First-principles data

Task: estimate the r2SCAN result for tetragonal Cd$_{2}$La$_{2}$SbPO$_{2}$ (space group No. 99).
Answer: n-type DOS effective mass 0.57 m₀, electron effective density of states (Nc) at 300 K 1.1e+19 cm^-3, energy difference between the first and second conduction bands 0.00 eV, m$_{h}$* 0.38 m₀, hole density-of-states effective mass 1.8 m₀ and VB effective density of states at 300 K 6e+19 cm^-3